DFT results

Crystal	Symmetry	Method	Remark	Result
C8H16Br4S4Sn	#63	r2SCAN+rVV10	-	unit cell volume 1687 Å³; number of formula units Z 4; volume per atom 12.78 Å³
Bi2SmO4I	#123	DFT-r2SCAN	-	cell volume 151.7 Å³; number of atoms in the cell 8
OsGe2	C2/m	BEEF-vdW	-	unit cell volume 194.6 Å³; number of formula units Z 4
ZnPt2Ba2	#166	DFT-r2SCAN	-	unit-cell volume (hexagonal axes) 509.3 Å³; number of atoms in the cell 15
Au3Ac3Sb4	#220	DFT-r2SCAN	-	volume of the conventional unit cell (40 atoms) 1142 Å³
Fe	#191	MEAM (force field)	-	volume of the conventional unit cell 35.76 Å³; number of atoms in the cell 3
Hg2Cd2S3Se	P3m1	DFT-PBEsol	-	unit cell volume (8 atoms) 208.1 Å³; volume per atom 26.01 Å³
Sc5Se8	C2/m	r2SCAN+rVV10	-	unit-cell volume 636.0 Å³; number of atoms in the cell 26
I8BrCl3	#1	r2SCAN+D3(BJ)	doubtful: it relaxed to a cell whose proportions differ from the given one's by over 8%	volume of the conventional unit cell (12 atoms) 467.7 Å³
SnSc2O5	#58	DFT-r2SCAN	-	volume of the conventional unit cell 497.6 Å³; number of formula units Z 4
C14 Mg2Y	P63/mmc	MEAM (force field)	-	conventional cell volume 306.7 Å³; number of atoms in the cell 12; volume per atom 25.55 Å³
BiHg2I	#122	r2SCAN+rVV10	-	volume of the conventional unit cell (Z = 4) 640.2 Å³